NiPd<sub>3</sub>Fe<sub>4</sub> in C2/m | r²SCAN | total spin moment: 13.86 μB/formula unit
Al<sub>3</sub>GaN<sub>4</sub> in Pmn2<sub>1</sub> | r²SCAN | net magnetic moment per f.u.: 0.00 μ_B
K3Pu2O7 in I4/mmm | r²SCAN | magnetic moment: 0.00 μB per formula unit
VZrGe in I4/mmm | r²SCAN | magnetic moment per formula unit: 0.00 μB